DFT results

HfO2-Ta2O5-Al2O3 glass (17.8 mol% Ta2O5 and 13.8 mol% Al2O3, balance HfO2) | r²SCAN with HSE06's shift (remark: a learned potential made the glass) | theoretical Tauc gap 5.004 eV | refractive index at 633 nm 2.037